## Fr2RbVF6 [R-3m]
r2SCAN+U results
VB1–VB2 splitting in the spin channel of the VBM: 0.00 eV

## ordered GaSe0.75S0.25 [Cm], Cm order with 50% unlike pairs
HSE06+D3 results
cell volume per atom: 24.2 A^3/atom